Calculations on Fr2TlGdF6 [Fm-3m] with r2SCAN meta-GGA yield a field gradient Vzz (Fr) of 0.00 ×10²¹ V/m², a field gradient Vzz (Tl) of 0.00 ×10²¹ V/m², a field gradient Vzz (Gd) of 0.00 ×10²¹ V/m², a field gradient Vzz (F) of 0.70 ×10²¹ V/m² and a field gradient's asymmetry (F) of 0.00. With r2SCAN+rVV10 shifted to the HSE06 gap, we obtain for BaGdAgSe3 [Cmcm, No. 63] a refractive index at long wavelengths of 2.58, an electronic permittivity of 6.67, a refractive index at 589 nm of 2.80, a birefringence at long wavelengths of 0.060, a birefringence at 589 nm of 0.089 and an onset of direct absorption at 1 per μm of 2.52 eV. With HISS, we obtain for CaRh3Ge2 [P6/mmm, No. 191] (ε_[0001] = -3%, uniaxial) a calculated band gap of 0.00 eV. With MEAM (force field), we obtain for MnFe6Co [P4/mmm, No. 123] a volume of 11.7 Å³ per atom. With r2SCAN meta-GGA, we obtain for Sc4CoAl [F-43m] a quadrupole coupling size (Al) of 3.60 MHz and a highest NQR line (Al) of 1.08 MHz. Calculations on InAl7N8 [Cm, No. 8] (at T = 300 K) with r2SCAN meta-GGA yield a median free path (heat carriers) of 420 nm, a median speed (heat carriers) of 4.8 km/s and a median lifetime (heat carriers) of 86 ps. Calculations on C incorporated on the Si sublattice in beta-Si3N4 [P63/m, No. 176] with HSE06 hybrid DFT (remark: C_Si(-4) can rearrange into a lower defect; some electrons of C_Si(-4) may be the host's own; C_Si(-4) may not be converged; shallow levels aren't counted) yield a lowest stable charge of -4 e. Calculations on hole transport in YB2C2 [P4/mbm, No. 127] with r2SCAN with spin–orbit coupling (remark: The undoped crystal's own electrons and holes change the coefficient by 10 μV/K or more up to 10²¹ per cm³ at 300 K, up to 10²¹ at 600 K and up to 10²¹ at 900 K, and the second set's often at heavier doping and lower temperature too. Those values, of which some even have their sign reversed, hang on the overlap, and on giving electrons and holes the same relaxation time. r2SCAN can close a real gap. HSE06 gives these bands no gap) yield a Seebeck coefficient at 900 K (doping 1e+18 per cm³) of -13 μV/K, a Seebeck coefficient at 900 K (doping 1e+19 per cm³) of -13 μV/K, a Seebeck coefficient at 900 K (doping 1e+20 per cm³) of -14 μV/K and a Seebeck coefficient at 900 K (doping 1e+21 per cm³) of -15 μV/K. With r2SCAN meta-GGA, we obtain for the complex formed by N incorporated on the O sublattice and N incorporated on the O sublattice in rutile GeO2 [P42/mnm, No. 136] a binding energy (positive if they attract) (N_O(0) + N_O(+2) → N_O–N_O(+2)) of 2.18 eV, a binding energy (positive if they attract) (N_O(0) + N_O(0) → N_O–N_O(0)) of -0.01 eV, a binding energy (positive if they attract) (N_O(-1) + N_O(0) → N_O–N_O(-1)) of 0.12 eV and a binding energy (positive if they attract) (N_O(-1) + N_O(-1) → N_O–N_O(-2)) of -0.22 eV. Calculations on Li4Ca(BO3)2 [Pnnm, No. 58] (at T = 300 K) with r2SCAN meta-GGA yield a lattice thermal conductivity within one 100 nm grain (a) of 2.8 W/(m K), a lattice thermal conductivity within one 100 nm grain (b) of 2.6 W/(m K) and a lattice thermal conductivity within one 100 nm grain (c) of 3.7 W/(m K). Calculations on YNiCu [Pmma, No. 51] (under biaxial strain of +1% in the (100) plane) with DFT (PBEsol) yield a calculated band gap of 0.00 eV. Calculations on Co3Zn5 [Cmmm] with r2SCAN meta-GGA yield an elastic constant (C44) of 97.4 GPa, an elastic constant (C55) of 96.1 GPa and an elastic constant (C66) of 97.1 GPa. With r2SCAN with spin–orbit coupling, we obtain for CuAlTeSe [I212121, No. 24] (remark: The undoped crystal's own electrons and holes change the coefficient by 10 μV/K or more up to 10¹⁸ per cm³ at 900 K, and the second set's often at heavier doping and lower temperature too. Those values hang on the gap, and on giving electrons and holes the same relaxation time. r2SCAN usually makes a gap too narrow. HSE06 gives these bands a gap of 1.70 eV) a undoped Seebeck coefficient with scattering by density of states (600 K) of -930 μV/K and a undoped Seebeck coefficient with scattering by density of states (900 K) of -618 μV/K. Calculations on Li incorporated on the Cd sublattice in Cu2CdSnSe2S2 [Fmm2, No. 42] with r2SCAN with HSE06 band edges yield a transition level above valence band (0/-1) of 0.05 eV and a transition level below conduction band (0/-1) of 0.81 eV. With r2SCAN meta-GGA, we obtain for Ba5Sr5Ca2 [C2/m] an electrons per atom (filled shells, Ba 5p) of 6.0 and a band centre from the Fermi level (filled shells, Ba 5p) of -14.63 eV. With r2SCAN meta-GGA, we obtain for Ti4VGa5 [P4/mmm, No. 123] a states at the Fermi level of 0.53 per eV per atom.